Calculated properties

1. Ga5Al (space group P21/m): r2SCAN meta-GGA mean Bader basin volume (Ga) 18.8 Å³, mean Bader basin volume (Al) 13.6 Å³
2. Ca2Ni4AlSn3 (space group P-4m2): r2SCAN meta-GGA mean Bader basin volume (Ca) 14.0 Å³, mean Bader basin volume (Ni) 19.0 Å³, mean Bader basin volume (Al) 11.9 Å³, mean Bader basin volume (Sn) 24.3 Å³
3. Au5Zn2 (space group C2/c): r2SCAN meta-GGA mean Bader basin volume (Au) 18.8 Å³, mean Bader basin volume (Zn) 11.2 Å³
4. Nb3Mo2Mn (space group Cmmm): r2SCAN meta-GGA mean Bader basin volume (Nb) 15.5 Å³, mean Bader basin volume (Mo) 18.3 Å³, mean Bader basin volume (Mn) 15.1 Å³
5. Mg2(PO4)Cl (space group Pna21): r2SCAN meta-GGA mean Bader basin volume (Mg) 5.1 Å³, mean Bader basin volume (P) 2.7 Å³, mean Bader basin volume (O) 15.4 Å³, mean Bader basin volume (Cl) 29.8 Å³
6. TaRh2Pt3 (space group Fddd): r2SCAN meta-GGA mean Bader basin volume (Ta) 11.9 Å³, mean Bader basin volume (Rh) 14.2 Å³, mean Bader basin volume (Pt) 16.6 Å³